Pt12Ga3Sn (P4/mmm) by r²SCAN -> C11 327 GPa, C12 192 GPa, C13 188 GPa, C33 329 GPa, C44 93.7 GPa, C66 96.3 GPa
LaLi5 (F-43m) by GGA-PBEsol -> modulus of rigidity (Hill average) 9.97 GPa, Hill-averaged Young's modulus 25.29 GPa, C11 30.14 GPa, C12 12.25 GPa, C44 10.72 GPa, ν (Hill average) 0.269
ScMgPt intermetallic (Pnma) by r²SCAN -> lightness (L*) 81, redness (a*) -1, b* (CIELAB color) 7, metric chroma C*ab 7
Ac2MgSnO6 (actinium magnesium tin oxide) (P21/c) by r²SCAN -> EFG tensor eigenvalue Vzz for Mg -0.157 ×10²¹ V/m², η of the EFG at Mg 0.35, Mg quadrupolar coupling constant CQ (absolute value) 0.757 MHz, position of the highest-frequency peak in the magnesium NQR spectrum 0.222 MHz, EFG tensor eigenvalue Vzz for Ac -22.7 ×10²¹ V/m², η of the EFG at Ac 0.15